- a-(ZnO)$_{0.719}$(In$_2$O$_3$)$_{0.124}$(ZrO$_2$)$_{0.157}$: r2SCAN+rVV10 (remark: a learned potential made the glass) specific heat capacity in the harmonic approximation at 500 K 0.514 J/(g K), specific heat capacity in the harmonic approximation at 600 K 0.528 J/(g K)
- amorphous Si94Y6 oxynitride with 48% N: r2SCAN+rVV10 (remark: a learned potential made the glass) specific heat capacity in the harmonic approximation at 100 K 0.197 J/(g K), specific heat capacity in the harmonic approximation at 150 K 0.340 J/(g K), specific heat capacity in the harmonic approximation at 200 K 0.467 J/(g K), specific heat capacity in the harmonic approximation at 250 K 0.577 J/(g K), specific heat capacity in the harmonic approximation at 300 K 0.669 J/(g K), specific heat capacity in the harmonic approximation at 400 K 0.810 J/(g K)
- a-Ge$_{28}$As$_{28}$Te$_{23}$Se$_{21}$ (at.%): r2SCAN+rVV10 (remark: a learned potential made the glass) specific heat capacity in the harmonic approximation at 100 K 0.203 J/(g K), specific heat capacity in the harmonic approximation at 150 K 0.240 J/(g K), specific heat capacity in the harmonic approximation at 200 K 0.258 J/(g K), specific heat capacity in the harmonic approximation at 250 K 0.267 J/(g K), specific heat capacity in the harmonic approximation at 300 K 0.273 J/(g K), specific heat capacity in the harmonic approximation at 400 K 0.278 J/(g K)
- Fe$_{73}$Sc$_{13}$B$_{14}$ amorphous alloy (at.%): DFT (r2SCAN) (remark: a learned potential made the glass) specific heat capacity in the harmonic approximation at 100 K 0.254 J/(g K), specific heat capacity in the harmonic approximation at 150 K 0.350 J/(g K), specific heat capacity in the harmonic approximation at 200 K 0.404 J/(g K), specific heat capacity in the harmonic approximation at 250 K 0.437 J/(g K), specific heat capacity in the harmonic approximation at 300 K 0.457 J/(g K), specific heat capacity in the harmonic approximation at 400 K 0.481 J/(g K)
- a-Ge$_{24}$As$_{36}$Te$_{40}$ (at.%): r2SCAN+rVV10 (remark: a learned potential made the glass) specific heat capacity in the harmonic approximation at 500 K 0.257 J/(g K), specific heat capacity in the harmonic approximation at 600 K 0.258 J/(g K)
- a-(PbO)$_{0.551}$(Nb$_2$O$_5$)$_{0.232}$(Bi$_2$O$_3$)$_{0.217}$: r2SCAN+rVV10 (remark: a learned potential made the glass) specific heat capacity in the harmonic approximation at 500 K 0.305 J/(g K), specific heat capacity in the harmonic approximation at 600 K 0.313 J/(g K)
- amorphous Zr58N34Pd8: DFT (r2SCAN) (remark: a learned potential made the glass; some cells are partly ordered) specific heat capacity in the harmonic approximation at 500 K 0.355 J/(g K), specific heat capacity in the harmonic approximation at 600 K 0.361 J/(g K)
- amorphous Si70Al13Zr9Y8 oxynitride with 38% N: r2SCAN+rVV10 (remark: a learned potential made the glass) specific heat capacity in the harmonic approximation at 100 K 0.200 J/(g K), specific heat capacity in the harmonic approximation at 150 K 0.334 J/(g K), specific heat capacity in the harmonic approximation at 200 K 0.451 J/(g K), specific heat capacity in the harmonic approximation at 250 K 0.549 J/(g K), specific heat capacity in the harmonic approximation at 300 K 0.630 J/(g K), specific heat capacity in the harmonic approximation at 400 K 0.749 J/(g K)
- a-(Al$_2$O$_3$)$_{0.639}$(ZrO$_2$)$_{0.361}$: r2SCAN+rVV10 (remark: a learned potential made the glass) specific heat capacity in the harmonic approximation at 100 K 0.198 J/(g K), specific heat capacity in the harmonic approximation at 150 K 0.343 J/(g K), specific heat capacity in the harmonic approximation at 200 K 0.470 J/(g K), specific heat capacity in the harmonic approximation at 250 K 0.573 J/(g K), specific heat capacity in the harmonic approximation at 300 K 0.652 J/(g K), specific heat capacity in the harmonic approximation at 400 K 0.760 J/(g K)
- amorphous Ni45Hf31P24: DFT (r2SCAN) (remark: a learned potential made the glass) specific heat capacity in the harmonic approximation at 100 K 0.161 J/(g K), specific heat capacity in the harmonic approximation at 150 K 0.207 J/(g K), specific heat capacity in the harmonic approximation at 200 K 0.233 J/(g K), specific heat capacity in the harmonic approximation at 250 K 0.247 J/(g K), specific heat capacity in the harmonic approximation at 300 K 0.256 J/(g K), specific heat capacity in the harmonic approximation at 400 K 0.266 J/(g K)
- a-Ta$_2$O$_5$–Nb$_2$O$_5$ (92 mol% Ta$_2$O$_5$, 8 mol% Nb$_2$O$_5$): r2SCAN+rVV10 (remark: a learned potential made the glass) specific heat capacity in the harmonic approximation at 500 K 0.358 J/(g K), specific heat capacity in the harmonic approximation at 600 K 0.371 J/(g K)
- Fe$_{46}$Co$_{38}$B$_{16}$ amorphous alloy (at.%): DFT (r2SCAN) (remark: a learned potential made the glass) specific heat capacity in the harmonic approximation at 100 K 0.229 J/(g K), specific heat capacity in the harmonic approximation at 150 K 0.323 J/(g K), specific heat capacity in the harmonic approximation at 200 K 0.379 J/(g K), specific heat capacity in the harmonic approximation at 250 K 0.413 J/(g K), specific heat capacity in the harmonic approximation at 300 K 0.435 J/(g K), specific heat capacity in the harmonic approximation at 400 K 0.460 J/(g K)
- Co$_{80}$Si$_9$B$_{11}$ amorphous alloy (at.%): DFT (r2SCAN) (remark: a learned potential made the glass; some cells are partly ordered) specific heat capacity in the harmonic approximation at 500 K 0.468 J/(g K), specific heat capacity in the harmonic approximation at 600 K 0.474 J/(g K)
- Fe$_{66}$Si$_{10}$B$_{24}$ amorphous alloy (at.%): DFT (r2SCAN) (remark: a learned potential made the glass) specific heat capacity in the harmonic approximation at 500 K 0.549 J/(g K), specific heat capacity in the harmonic approximation at 600 K 0.561 J/(g K)
- Co$_{41}$Zr$_{20}$Fe$_{15}$B$_{24}$ amorphous alloy (at.%): DFT (r2SCAN) (remark: a learned potential made the glass) specific heat capacity in the harmonic approximation at 500 K 0.439 J/(g K), specific heat capacity in the harmonic approximation at 600 K 0.447 J/(g K)
- amorphous Ge16Se62Te22: r2SCAN+rVV10 (remark: a learned potential made the glass) specific heat capacity in the harmonic approximation at 100 K 0.204 J/(g K), specific heat capacity in the harmonic approximation at 150 K 0.238 J/(g K), specific heat capacity in the harmonic approximation at 200 K 0.254 J/(g K), specific heat capacity in the harmonic approximation at 250 K 0.263 J/(g K), specific heat capacity in the harmonic approximation at 300 K 0.268 J/(g K), specific heat capacity in the harmonic approximation at 400 K 0.274 J/(g K)
- a-(ZnO)$_{0.385}$(SnO$_2$)$_{0.373}$(In$_2$O$_3$)$_{0.18}$(Ga$_2$O$_3$)$_{0.062}$: r2SCAN+rVV10 (remark: a learned potential made the glass) specific heat capacity in the harmonic approximation at 100 K 0.179 J/(g K), specific heat capacity in the harmonic approximation at 150 K 0.262 J/(g K), specific heat capacity in the harmonic approximation at 200 K 0.325 J/(g K), specific heat capacity in the harmonic approximation at 250 K 0.371 J/(g K), specific heat capacity in the harmonic approximation at 300 K 0.404 J/(g K), specific heat capacity in the harmonic approximation at 400 K 0.446 J/(g K)
- a-(In$_2$O$_3$)$_{0.258}$(SiO$_2$)$_{0.302}$(SnO$_2$)$_{0.289}$(MgO)$_{0.151}$: r2SCAN+rVV10 (remark: a learned potential made the glass) specific heat capacity in the harmonic approximation at 500 K 0.524 J/(g K), specific heat capacity in the harmonic approximation at 600 K 0.544 J/(g K)
- a-(Ta$_2$O$_5$)$_{0.77}$(Al$_2$O$_3$)$_{0.23}$: r2SCAN+rVV10 (remark: a learned potential made the glass) specific heat capacity in the harmonic approximation at 500 K 0.390 J/(g K), specific heat capacity in the harmonic approximation at 600 K 0.406 J/(g K)
- a-(Ta$_2$O$_5$)$_{0.37}$(TiO$_2$)$_{0.519}$(Bi$_2$O$_3$)$_{0.111}$: r2SCAN+rVV10 (remark: a learned potential made the glass) specific heat capacity in the harmonic approximation at 500 K 0.403 J/(g K), specific heat capacity in the harmonic approximation at 600 K 0.418 J/(g K)
- a-Ge$_{35}$Te$_{65}$ (at.%): r2SCAN+rVV10 (remark: a learned potential made the glass) specific heat capacity in the harmonic approximation at 100 K 0.183 J/(g K), specific heat capacity in the harmonic approximation at 150 K 0.205 J/(g K), specific heat capacity in the harmonic approximation at 200 K 0.215 J/(g K), specific heat capacity in the harmonic approximation at 250 K 0.220 J/(g K), specific heat capacity in the harmonic approximation at 300 K 0.223 J/(g K), specific heat capacity in the harmonic approximation at 400 K 0.226 J/(g K)
- amorphous Ta80Ti13Si7 oxide: r2SCAN+rVV10 (remark: a learned potential made the glass) specific heat capacity in the harmonic approximation at 100 K 0.136 J/(g K), specific heat capacity in the harmonic approximation at 150 K 0.201 J/(g K), specific heat capacity in the harmonic approximation at 200 K 0.252 J/(g K), specific heat capacity in the harmonic approximation at 250 K 0.292 J/(g K), specific heat capacity in the harmonic approximation at 300 K 0.322 J/(g K), specific heat capacity in the harmonic approximation at 400 K 0.362 J/(g K)
- a-In2O3-ZnO-Al2O3 (40.7 mol% In2O3 and 7.4 mol% Al2O3, balance ZnO): r2SCAN+rVV10 (remark: a learned potential made the glass) specific heat capacity in the harmonic approximation at 100 K 0.189 J/(g K), specific heat capacity in the harmonic approximation at 150 K 0.272 J/(g K), specific heat capacity in the harmonic approximation at 200 K 0.336 J/(g K), specific heat capacity in the harmonic approximation at 250 K 0.382 J/(g K), specific heat capacity in the harmonic approximation at 300 K 0.415 J/(g K), specific heat capacity in the harmonic approximation at 400 K 0.456 J/(g K)
- a-H$_{10}$Si$_{90}$ (2.199 g/cc): r2SCAN+rVV10 (remark: a learned potential made the glass) specific heat capacity in the harmonic approximation at 500 K 0.872 J/(g K), specific heat capacity in the harmonic approximation at 600 K 0.897 J/(g K)
- amorphous In93Zn7 oxide: r2SCAN+rVV10 (remark: a learned potential made the glass) specific heat capacity in the harmonic approximation at 500 K 0.417 J/(g K), specific heat capacity in the harmonic approximation at 600 K 0.428 J/(g K)
- a-(ZnO)$_{0.654}$(In$_2$O$_3$)$_{0.136}$(Ga$_2$O$_3$)$_{0.099}$(SnO$_2$)$_{0.111}$: r2SCAN+rVV10 (remark: a learned potential made the glass) specific heat capacity in the harmonic approximation at 500 K 0.505 J/(g K), specific heat capacity in the harmonic approximation at 600 K 0.520 J/(g K)
- Ni$_{64}$Zr$_{19}$Ti$_{17}$ amorphous alloy (at.%): DFT (r2SCAN) (remark: a learned potential made the glass; some cells are partly ordered) specific heat capacity in the harmonic approximation at 100 K 0.239 J/(g K), specific heat capacity in the harmonic approximation at 150 K 0.309 J/(g K), specific heat capacity in the harmonic approximation at 200 K 0.342 J/(g K), specific heat capacity in the harmonic approximation at 250 K 0.360 J/(g K), specific heat capacity in the harmonic approximation at 300 K 0.370 J/(g K), specific heat capacity in the harmonic approximation at 400 K 0.381 J/(g K)
- a-(SiO$_2$)$_{0.883}$(P$_2$O$_5$)$_{0.117}$: r2SCAN+rVV10 (remark: a learned potential made the glass) specific heat capacity in the harmonic approximation at 100 K 0.262 J/(g K), specific heat capacity in the harmonic approximation at 150 K 0.410 J/(g K), specific heat capacity in the harmonic approximation at 200 K 0.536 J/(g K), specific heat capacity in the harmonic approximation at 250 K 0.641 J/(g K), specific heat capacity in the harmonic approximation at 300 K 0.731 J/(g K), specific heat capacity in the harmonic approximation at 400 K 0.868 J/(g K)
- amorphous Sb47Se53: r2SCAN+rVV10 (remark: a learned potential made the glass) specific heat capacity in the harmonic approximation at 500 K 0.249 J/(g K), specific heat capacity in the harmonic approximation at 600 K 0.250 J/(g K)
- a-(Ta$_2$O$_5$)$_{0.611}$(Bi$_2$O$_3$)$_{0.13}$(La$_2$O$_3$)$_{0.111}$(ZrO$_2$)$_{0.148}$: r2SCAN+rVV10 (remark: a learned potential made the glass) specific heat capacity in the harmonic approximation at 100 K 0.134 J/(g K), specific heat capacity in the harmonic approximation at 150 K 0.191 J/(g K), specific heat capacity in the harmonic approximation at 200 K 0.235 J/(g K), specific heat capacity in the harmonic approximation at 250 K 0.268 J/(g K), specific heat capacity in the harmonic approximation at 300 K 0.292 J/(g K), specific heat capacity in the harmonic approximation at 400 K 0.324 J/(g K)
- amorphous Hf79La21 oxide: r2SCAN+rVV10 (remark: a learned potential made the glass) specific heat capacity in the harmonic approximation at 500 K 0.325 J/(g K), specific heat capacity in the harmonic approximation at 600 K 0.335 J/(g K)
- a-B$_{70}$N$_{30}$ (3.190 g/cc): r2SCAN+rVV10 (remark: a learned potential made the glass; the glass is under strong stress) specific heat capacity in the harmonic approximation at 500 K 1.40 J/(g K), specific heat capacity in the harmonic approximation at 600 K 1.56 J/(g K)